DFT results

## orthorhombic HfO$_{4}$Pt (space group Imma, orthorhombic)
r2SCAN, quasi-harmonic to first order, at constant pressure, with the electrons' part, if any results
heat capacity at constant pressure at 300 K (r2SCAN): 110.4 J/(mol K)

## EuPd2As2 (space group I4/mmm)
DFT-r2SCAN results
energy above the hull (EAH): 0.0 meV per atom
energy of cohesion: 4.10 eV/atom
Fermi-level density of states: 0.49 per eV per atom
γ$_{band}$: 5.80 mJ/(mol K²)
theoretical density: 8.85 g/cm3

## monoclinic NiS$_{6}$Ta$_{2}$ (space group C2/m, monoclinic)
r2SCAN+rVV10 results
energy above the hull (EAH): 0.0 meV per atom
energy of cohesion: 5.43 eV/atom
Fermi-level density of states: 0.13 per eV per atom
γ$_{band}$: 2.79 mJ/(mol K²)
theoretical density: 5.94 g/cm3
formation energy E$_{f}$ calculated with spin–orbit coupling (SOC): -0.977 eV/atom

## orthorhombic Al$_{2}$B$_{2}$Co$_{3}$ (space group Cmmm, orthorhombic)
r2SCAN, harmonic results
r2SCAN vibrational entropy at 298 K: 132.3 J/(mol K)
maximum Γ-point phonon frequency ω$_{max}$ (r²SCAN, no non-analytic term correction): 864 cm^-1
wavenumber of the largest imaginary mode at the r²SCAN level (written as negative, 0 if absent): 0 cm^-1
lowest optical phonon frequency ω$_{opt}$(Γ) in r2SCAN (< 0 if imaginary): 129 cm^-1
mode-averaged phonon frequency ω$_{avg}$ from the r2SCAN meta-GGA: 347 cm^-1
DFT-r2SCAN zero point energy: 64.5 meV per atom

## ZnSnGaO$_{x}$ glass (Zn:Sn:Ga = 64:29:7)
r2SCAN+rVV10 results
remark: a learned potential made the glass
vibrational contribution to the entropy at 300 K: 2.65 k_B per atom
zero point energy E$_{ZP}$: 62.2 meV per atom

## cubic Co$_{2}$InTi (space group Fm$\bar{3}$m, cubic), at the lattice parameters of HfCo$_{2}$In
PBEsol+DMFT results
electronic specific heat coefficient: 37.096 mJ/(mol K²)

## monoclinic Ga$_{4}$Yb (space group C2/m, monoclinic)
DFT-r2SCAN results
S$_{vib}$(50 K): 36.5 J/(mol K)
S$_{vib}$(100 K): 88.5 J/(mol K)
S$_{vib}$(200 K): 161.5 J/(mol K)
S$_{vib}$(298 K): 208.5 J/(mol K)
S$_{vib}$(600 K): 294.0 J/(mol K)
S$_{vib}$(1000 K): 357.0 J/(mol K)

## HfTi2N (space group Cmmm)
DFT-r2SCAN results
energy above the hull (EAH): 0.0 meV per atom
energy of cohesion: 6.25 eV/atom
Fermi-level density of states: 0.39 per eV per atom
γ$_{band}$: 3.64 mJ/(mol K²)
theoretical density: 8.07 g/cm3
formation energy E$_{f}$ calculated with spin–orbit coupling (SOC): -1.117 eV/atom

## orthorhombic GeSiTi (space group Fdd2, orthorhombic), double counting: fixed, bands: pbesol, kelvin: 600
PBEsol+DMFT at 600 K with a fixed double counting results
proportion of states on the magnetic ions at the poorer edge of the DMFT band gap, defined as 0 if the gap is absent or set by a broad band: 0.00 %
electronic heat capacity coefficient by DMFT: 3.09 mJ/(mol K²)

## Cu2HfGe (space group Cmcm)
DFT-r2SCAN results
energy above the hull (EAH): 93 meV per atom
energy of cohesion: 4.83 eV/atom
Fermi-level density of states: 0.31 per eV per atom
γ$_{band}$: 2.92 mJ/(mol K²)
theoretical density: 10.6 g/cm3
formation energy E$_{f}$ calculated with spin–orbit coupling (SOC): -0.317 eV/atom

## Na2MgIrO4 (space group P2/m)
DFT-r2SCAN results
energy above the hull (EAH): 6 meV per atom
energy of cohesion: 4.57 eV/atom
Fermi-level density of states: 0.29 per eV per atom
γ$_{band}$: 5.44 mJ/(mol K²)
theoretical density: 6.30 g/cm3
formation energy E$_{f}$ calculated with spin–orbit coupling (SOC): -1.792 eV/atom

## triclinic Ge$_{8}$Ni$_{7}$Pt (space group P$\bar{1}$, triclinic)
r2SCAN, harmonic results
r2SCAN vibrational entropy at 298 K: 504 J/(mol K)
maximum Γ-point phonon frequency ω$_{max}$ (r²SCAN, no non-analytic term correction): 278 cm^-1
wavenumber of the largest imaginary mode at the r²SCAN level (written as negative, 0 if absent): 0 cm^-1
lowest optical phonon frequency ω$_{opt}$(Γ) in r2SCAN (< 0 if imaginary): 77 cm^-1
mode-averaged phonon frequency ω$_{avg}$ from the r2SCAN meta-GGA: 177 cm^-1
DFT-r2SCAN zero point energy: 32.9 meV per atom